DFT results

r²SCAN predicts that Mg6PtIn (R-3m) has an optical absorption per unit volume of a small spherical particle in water between 400 and 700 nm of 11 μm²/μm³ and an optical absorption per unit volume of a small spherical particle in water between 700 and 1350 nm of 3.3 μm²/μm³.

r²SCAN predicts that La2Pd8As (Amm2) has an optical absorption per unit volume of a small spherical particle in water between 400 and 700 nm of 17 μm²/μm³ and an optical absorption per unit volume of a small spherical particle in water between 700 and 1350 nm of 4.6 μm²/μm³.

r²SCAN+rVV10 predicts that Nb2PdTe6 (C2/m) has an optical absorption per unit volume of a small spherical particle in water between 400 and 700 nm of 12 μm²/μm³ and an optical absorption per unit volume of a small spherical particle in water between 700 and 1350 nm of 3.7 μm²/μm³.

r²SCAN gives EuZnSi (P63/mmc) an optical absorption per unit volume of a small spherical particle in water between 400 and 700 nm of 17 μm²/μm³ and an optical absorption per unit volume of a small spherical particle in water between 700 and 1350 nm of 5.2 μm²/μm³.

r²SCAN predicts that Mg8Pd2Au (Immm) has an optical absorption per unit volume of a small spherical particle in water between 400 and 700 nm of 20 μm²/μm³ and an optical absorption per unit volume of a small spherical particle in water between 700 and 1350 nm of 2.5 μm²/μm³.

r²SCAN gives Mo2Rh2Pt5 (C2/m) an optical absorption per unit volume of a small spherical particle in water between 400 and 700 nm of 7.0 μm²/μm³ and an optical absorption per unit volume of a small spherical particle in water between 700 and 1350 nm of 2.3 μm²/μm³.